Calculated properties

We ran PET-MAD-S 1.6 (machine-learned potential) on vacancy-ordered double perovskite cesium tellurium iodide and found that its volume of the conventional unit cell is 1663 Å³ and its number of formula units Z is 4.
We ran SevenNet-l3i5 (machine-learned potential) on HfSn2GeO8 in Cmm2, no. 35 and found that its volume of the conventional unit cell is 285.8 Å³ and its number of formula units Z is 2.
When BaHCl in P4/nmm is calculated with r²SCAN+rVV10, the volume of the conventional unit cell is 137.1 Å³ and the number of atoms in the cell is 6.
We ran PET-OMat-S (machine-learned potential) on Zr4NbGa3 in I4/mcm, no. 140 and found that its volume of the conventional unit cell (32 atoms) is 622.4 Å³ and its volume per atom is 19.45 Å³.
We ran r2SCAN meta-GGA on PdAu3 in Fmmm, no. 69 and found that its volume of the conventional unit cell is 269.1 Å³, its number of atoms in the cell is 16 and its volume per atom is 16.82 Å³.
When pyrophanite (manganese titanate) in R-3, no. 148 is calculated with rigid-ion Morse (force field), the volume of the conventional unit cell (hexagonal axes) is 336.5 Å³, the number of formula units Z is 6 and the volume per atom is 11.22 Å³.
We ran r²SCAN+rVV10 on NaCuMo2N4 in R-3m and found that its volume of the conventional unit cell (hexagonal axes, Z = 3) is 263.0 Å³.
When Hg2ZnSe2I2 in C2, no. 5 is calculated with r2SCAN meta-GGA, the volume of the conventional unit cell is 465.4 Å³ and the number of formula units Z is 2.
When ordered Hf0.5Zr0.5Cl4 in P-1, no. 2 is calculated with rev-vdW-DF2, the volume of the conventional unit cell is 537.3 Å³ and the number of atoms in the cell is 20.
We ran GGA-PBEsol on tantalum hemicarbide (Ta2C) in P-31m, no. 162 and found that its volume of the conventional unit cell (9 atoms) is 122.3 Å³.
When Mg3Y3RhPd2 in P-62m, no. 189 is calculated with r2SCAN meta-GGA, the volume of the conventional unit cell (9 atoms) is 192.3 Å³.
We ran HSE06 hybrid DFT on Ag2ZnSnTe4 in I-4, no. 82 and found that its volume of the conventional unit cell is 518.9 Å³ and its number of atoms in the cell is 16.
We ran GGA-PBEsol on Cu2SnSeS2 in Cc, no. 9 and found that its volume of the conventional unit cell is 493.7 Å³ and its number of formula units Z is 4.
When Pb2TeCl2 in C2/m, no. 12 is calculated with r²SCAN+rVV10, the volume of the conventional unit cell is 318.1 Å³ and the number of formula units Z is 2.
When L12 CrNi3 in Pm-3m, no. 221 is calculated with GGA-PBEsol, the volume of the conventional unit cell (Z = 1) is 42.71 Å³.
When CaYCuAl in F-43m, no. 216 is calculated with PET-OMat-S (machine-learned potential), the volume of the conventional unit cell is 372.2 Å³, the number of atoms in the cell is 16 and the volume per atom is 23.26 Å³.
We ran PET-OMat-S (machine-learned potential) on TiNbSi2 in Immm, no. 71 and found that its volume of the conventional unit cell (8 atoms) is 123.0 Å³.
When NbW3Ni4Ge4 in Pm, no. 6 is calculated with HSE06 hybrid DFT, the volume of the conventional unit cell (Z = 1) is 162.2 Å³.
We ran TPSS on YOCl in P4/nmm and found that its volume of the conventional unit cell is 101.4 Å³, its number of atoms in the cell is 6 and its volume per atom is 16.90 Å³.
When NbMo3C2N2 in P3m1, no. 156 is calculated with r²SCAN+D3(BJ), the volume of the conventional unit cell is 82.61 Å³, the number of formula units Z is 1 and the volume per atom is 10.33 Å³.
We ran HSE06 hybrid DFT on VCoSi in F-43m and found that its volume of the conventional unit cell (Z = 4) is 153.0 Å³.
When HfSnS2Se2 in Cm is calculated with HSE06+D3(BJ), the volume of the conventional unit cell is 277.8 Å³ and the number of atoms in the cell is 12.
When Cu8ZnBe15Ga8Te32 in P-4, no. 81 is calculated with HSEsol, the volume of the conventional unit cell is 1564 Å³ and the number of formula units Z is 1.
When BaCo8P4 in I4/m, no. 87 is calculated with GGA-PBE, the volume of the conventional unit cell (26 atoms) is 346.1 Å³.